Computed values

HfMg2As (Pbcm); r²SCAN+rVV10; net moment 0.00 μB/formula unit
Bi4Mn4CaBa (Pm); optB88-vdW (remark: not the ground state); net moment 15.40 μB/formula unit
AuCuSr2O4 (P4/mmm); optB86b-vdW; net moment 0.03 μB/formula unit
CuZnSr4O6 (C2/m); HSE06 (remark: another spin order may be lower); net moment 0.98 μB/formula unit
Pt4HgTe3 (R-3m); r²SCAN; net moment 0.00 μB/formula unit
Zn2Sc2C5N10 (P-1); r²SCAN+D4; net moment 0.00 μB/formula unit
PtErP (F-43m); LDA (remark: another spin order may be lower); net moment 2.90 μB/formula unit
Na2UO4 (Cmmm); r²SCAN+rVV10; net moment 0.00 μB/formula unit
K4Li3Be3BF16 (P-43n); r²SCAN+rVV10; net moment 0.00 μB/formula unit
PtMn2SrTe6 (P1); r²SCAN; net moment 0.01 μB/formula unit
Pb3BiTe2 (P-3m1); r²SCAN+rVV10; net moment 0.00 μB/formula unit
Bi3Pu4Sb (Pm-3m); PBEsol+SOC (remark: another spin order may be lower); net moment 19.0 μB/formula unit